Computed values

SCAN+rVV10 gives Sn2PtS3Se3 (P3m1) (-0.5% uniaxial strain along [1-100]) a theoretical band gap of 0.50 eV.
HSE06 hybrid DFT gives AlGeSe (R-3m, #166) a theoretical band gap of 1.41 eV.
DFT-LDA predicts that scandium(III) sulfide (Fddd, #70) has a theoretical band gap of 0.74 eV. Experimentally, it has a band gap of 2.8 eV.
HSE06 hybrid DFT predicts that HgGeS (P3m1, #156) has a theoretical band gap of 1.03 eV.